Simulation summary

Calculations on CoCu3Pt4 [P4/mmm] with r2SCAN yield a volume of the conventional unit cell (Z = 1) of 107.9 Å³. With PBEsol, we obtain for CdAs2 [Pna21, #33] a volume of the conventional unit cell of 322.9 Å³, a number of atoms in the cell of 12 and a volume per atom of 26.91 Å³. Calculations on BaPdP2O7 [C2/m] with r2SCAN+rVV10 yield a volume of the conventional unit cell of 642.4 Å³, a number of formula units Z of 4 and a volume per atom of 14.60 Å³. Calculations on Ga3InN4 [R3m, #160] with r2SCAN yield a volume of the conventional unit cell (hexagonal axes) of 297.3 Å³ and a number of formula units Z of 3. With PBEsol, we obtain for BeAg2SiTeSe3 [P1, #1] a volume of the conventional unit cell (8 atoms) of 184.6 Å³. With MACE-MPA-0 (machine-learned potential), we obtain for PbGe4 [I-4m2, #119] a volume of the conventional unit cell (20 atoms) of 532.7 Å³. With PBE+U, we obtain for CSiO4 [C2, #5] a volume of the conventional unit cell of 255.7 Å³, a number of formula units Z of 4 and a volume per atom of 10.65 Å³. Calculations on Tl4OBrCl [P21/m, #11] with r2SCAN+rVV10 yield a volume of the conventional unit cell of 410.8 Å³, a number of formula units Z of 2 and a volume per atom of 29.34 Å³. Calculations on Li8OBr3Cl3 [R-3m, #166] with r2SCAN yield a volume of the conventional unit cell (hexagonal axes) of 824.4 Å³ and a number of atoms in the cell of 45. With HSE06, we obtain for Na6(BO4)(BO3) [P-1] a volume of the conventional unit cell of 366.3 Å³, a number of atoms in the cell of 30 and a volume per atom of 12.21 Å³. With r2SCAN, we obtain for Cs2SrTi2O6 [I4/mmm, #139] a volume of the conventional unit cell (Z = 2) of 368.1 Å³ and a volume per atom of 16.73 Å³. Calculations on RbMg4ScAs4 [P2/m] with PBEsol yield a volume of the conventional unit cell of 233.3 Å³ and a number of formula units Z of 1. With r2SCAN, we obtain for Sc2TiMn3Si3 [Amm2, #38] a volume of the conventional unit cell of 282.8 Å³ and a number of formula units Z of 2. With r2SCAN+rVV10, we obtain for Na2S3 [Cmc21, #36] a volume of the conventional unit cell of 415.6 Å³, a number of formula units Z of 4 and a volume per atom of 20.78 Å³. Calculations on Al with PBEsol yield a volume of the conventional unit cell of 64.92 Å³, a number of atoms in the cell of 4 and a volume per atom of 16.23 Å³. Calculations on CsScCdCl6 [P312, #149] with PBEsol yield a volume of the conventional unit cell (9 atoms) of 292.8 Å³ and a volume per atom of 32.54 Å³. With LDA, we obtain for ordered Cs0.5Rb0.5LiCdTe2 [C222, #21] a volume of the conventional unit cell of 609.0 Å³ and a number of atoms in the cell of 20. Calculations on InGa5N6 [P3m1, #156] with r2SCAN yield a volume of the conventional unit cell of 432.7 Å³, a number of atoms in the cell of 36 and a volume per atom of 12.02 Å³. Calculations on BaMg4Al [Pmma, #51] with r2SCAN yield a volume of the conventional unit cell of 336.1 Å³, a number of atoms in the cell of 12 and a volume per atom of 28.01 Å³. With r2SCAN, we obtain for TiNbGe2Si2 [F222, #22] a volume of the conventional unit cell (Z = 4) of 363.2 Å³. With r2SCAN+rVV10, we obtain for BaSc4Os2Sn [Cmcm, #63] a volume of the conventional unit cell of 754.6 Å³, a number of formula units Z of 4 and a volume per atom of 23.58 Å³. With PBEsol, we obtain for Ag2HgSnTe4 [P-42m] a volume of the conventional unit cell of 789.8 Å³, a number of formula units Z of 3 and a volume per atom of 32.91 Å³. With PBE+U, we obtain for Rb2Co3MnF12 [R-3m, #166] a volume of the conventional unit cell (hexagonal axes) of 857.0 Å³ and a number of atoms in the cell of 54. Calculations on tetragonal BiOCl with r2SCAN+D4 yield a volume of the conventional unit cell of 112.3 Å³ and a number of formula units Z of 2.